First-principles data

Compound, Symmetry, Case, Method, Result
MnPd14Ag, P4/mmm, "neutral Pd vacancy (site 2 of 5), 32-atom cell", PBEsol+DMFT, highest long-lived on-site d-electron moment in the paramagnetic (PM) phase 4.278 μ_B; largest instantaneous d-shell magnetic moment 4.340 μ_B
Co2PtNi, #38, -, PBEsol+DMFT, highest long-lived on-site d-electron moment in the paramagnetic (PM) phase 1.092 μ_B; largest instantaneous d-shell magnetic moment 1.714 μ_B; m*/m_band 2.377